DFT results

[PET-MAD-S 1.6+D3(BJ) (machine-learned potential)] ordered MgSe0.5Te0.5 (P3m1, #156): mean lattice thermal conductivity at 300 K = 11.17 W/(m K), lattice thermal conductivity across the c axis at 300 K = 11.72 W/(m K), lattice thermal conductivity along the c axis at 300 K = 10.05 W/(m K), mean lattice thermal conductivity at 300 K with a single isotope of each element = 11.81 W/(m K)
[PBEsol] SrMg2N2 (P-3m1, #164): mean lattice thermal conductivity at 300 K = 10.28 W/(m K), lattice thermal conductivity across the c axis at 300 K = 11.62 W/(m K), lattice thermal conductivity along the c axis at 300 K = 7.616 W/(m K), mean lattice thermal conductivity at 300 K with a single isotope of each element = 10.44 W/(m K)
[PET-MAD-S 1.6+D3(BJ) (machine-learned potential)] InGa2Sb3 (I-4m2, #119), at 2 GPa: mean lattice thermal conductivity at 300 K = 13.44 W/(m K), lattice thermal conductivity across the c axis at 300 K = 15.00 W/(m K), mean lattice thermal conductivity at 300 K with a single isotope of each element = 13.59 W/(m K)
[PET-MAD-S 1.6 (machine-learned potential)] ordered Cd0.5Hg0.5Te (P-4m2, #115), 1 + 1 superlattice: mean lattice thermal conductivity at 300 K = 1.456 W/(m K), lattice thermal conductivity across the c axis at 300 K = 1.467 W/(m K), lattice thermal conductivity along the c axis at 300 K = 1.434 W/(m K), mean lattice thermal conductivity at 300 K with a single isotope of each element = 1.462 W/(m K)